First-principles data

Formula; Symmetry; Case; Theory; Remark; Result
monoclinic V3Hf2Ge4; P2_1/c; -; r2SCAN meta-GGA; -; ρ × λ (worst axis) 22.1 ×10⁻¹⁶ Ω m²
monoclinic iron tetrafluoride; P2_1/c; at 300 kelvin; r2SCAN+U+rVV10; -; "median free path ℓ of the phonons that carry heat 6.2 nm; median group speed of heat-conducting phonon modes 2.4 km/s; median lifetime of heat-carrying phonons 2.6 ps"
Zn2HgSnS4; Pmm2; -; AM05; doubtful: it includes the strain energy of another functional's geometry; ΔHf -0.31 eV per atom
TiVGe; I4/mmm; -; WC; doubtful: it includes the strain energy of another functional's geometry; ΔHf -0.61 eV per atom
L12 TiAl3; Pm-3m; -; DFT-LDA; -; density of states within about 0.4 eV of the Fermi energy 0.551 states/eV per atom
monoclinic HfIn3F7; Cm; -; r2SCAN+rVV10; -; calculated electronic band gap 2.40 eV
MgPd9Ga2; P4/mmm; -; r2SCAN meta-GGA; -; average volume per atom 14.8 Å3/atom
tetragonal Ga4AgBa2Si3; P-4m2; -; r2SCAN meta-GGA; -; "average QTAIM atomic volume of Ba 25.4 Å^3; average QTAIM atomic volume of Ag 22.6 Å^3; average QTAIM atomic volume of Ga 19.1 Å^3; average QTAIM atomic volume of Si 23.2 Å^3"